Calculated properties

Calculations on nickel incorporated on the indium sublattice in In₂Ba₄Te₂Se₅ (No. 127) (at the chemical potential limit most favorable to the defect) with r2SCAN+rVV10 with HSE06 band edges yield an energy of formation for net charge -3 with the electron chemical potential at the VBM of 6.95 eV.
Calculations on Ga vacancy in monoclinic Ga2S3 (Cc) (site 4a at 0.16 0.4 0.49, in the growth that favours it most) with r2SCAN with HSE06 band edges (remark: further charges may be stable) yield an energy of formation for net charge -3 with the electron chemical potential at the VBM of 5.84 eV.